DFT results

Crystal  Space group  Method  Result  experimental value
ZrTa2NbB4  Pmm2  DFT (r2SCAN)  ρ 10.36 g/cm^3; signed distance to the hull of all other phases (positive above) 26 meV per atom; atomisation energy per atom 7.43 eV atom⁻¹; DOS at EF 0.23 per eV per atom  -
TiCCl4F4  P-1  r²SCAN+rVV10  ρ 2.32 g/cm^3; atomisation energy per atom 4.07 eV atom⁻¹  -
NbVBr2Cl2  P2/c  r²SCAN+U+rVV10  ρ 4.42 g/cm^3; signed distance to the hull of all other phases (positive above) 233 meV per atom  -
MnBi  P63/mmc  DFT-PBE  ρ 9.46 g/cm^3; signed distance to the hull of all other phases (positive above) 234 meV per atom; atomisation energy per atom 2.99 eV atom⁻¹; DOS at EF 0.47 per eV per atom  density 9.013 g/cm³ (low-temperature phase (LTP), calculated from unit cell)
Ni3Sc2S6  P-31m  DFT (r2SCAN)  ρ 4.04 g/cm^3; atomisation energy per atom 4.82 eV atom⁻¹  -
hexagonal Be2CrN3  P63/mmc  DFT (r2SCAN)  ρ 4.04 g/cm^3; signed distance to the hull of all other phases (positive above) 219 meV per atom; atomisation energy per atom 4.99 eV atom⁻¹; DOS at EF 0.22 per eV per atom  -
orthorhombic RaZn2P2  Pnma  DFT (r2SCAN)  ρ 6.31 g/cm^3; signed distance to the hull of all other phases (positive above) 7 meV per atom; atomisation energy per atom 3.00 eV atom⁻¹  -
trigonal Pb2TeO6  P312  DFT (r2SCAN)  ρ 7.65 g/cm^3; signed distance to the hull of all other phases (positive above) -7 meV per atom; atomisation energy per atom 3.90 eV atom⁻¹  -
rhombohedral Pb2CrOsO6  R-3  r²SCAN+rVV10  ρ 10.40 g/cm^3; signed distance to the hull of all other phases (positive above) 32 meV per atom; atomisation energy per atom 5.12 eV atom⁻¹  -
rhombohedral SrIr2Ge  R-3m  DFT (r2SCAN)  ρ 12.27 g/cm^3; atomisation energy per atom 5.48 eV atom⁻¹; DOS at EF 0.44 per eV per atom  -
cubic V2Fe3IrBe2  Pn-3m  DFT (r2SCAN)  ρ 9.19 g/cm^3; atomisation energy per atom 4.95 eV atom⁻¹; DOS at EF 0.54 per eV per atom  -
orthorhombic In3N2Sb  Imm2  DFT-PBEsol  ρ 6.779 g/cm^3; mean nearest-neighbor separation 2.285 Å; lattice constant a 3.698 Å; length of lattice vector b 11.70 Å; unit-cell edge length c 5.595 Å; average N-site bond length (4 nearest neighbors) 2.193 Å  -
hexagonal Gd3Rh2In4  P-62m  DFT (r2SCAN)  ρ 9.12 g/cm^3; signed distance to the hull of all other phases (positive above) 63 meV per atom; atomisation energy per atom 4.27 eV atom⁻¹; DOS at EF 0.59 per eV per atom  -
orthorhombic perovskite calcium titanate  -  DFT (r2SCAN)  ρ 4.05 g/cm^3; signed distance to the hull of all other phases (positive above) -32 meV per atom; atomisation energy per atom 6.51 eV atom⁻¹  density 4.1 g/cm³ (orthorhombic)
beta-barium hexafluorozirconate  -  DFT (r2SCAN)  ρ 4.74 g/cm^3; signed distance to the hull of all other phases (positive above) 9 meV per atom; atomisation energy per atom 5.79 eV atom⁻¹  -
tetragonal EuVHO2  P4/mmm  DFT (r2SCAN)  ρ 7.07 g/cm^3; signed distance to the hull of all other phases (positive above) -13 meV per atom; atomisation energy per atom 5.26 eV atom⁻¹; DOS at EF 0.46 per eV per atom  -